| Formula | Symmetry | Functional | Calculated least direct gap [eV] | Calculated band gap with spin-orbit coupling [eV] |
|---|---|---|---|---|
| GeSeBr$_2$ | Pnna | HSE06 | 3.04 | 2.95 |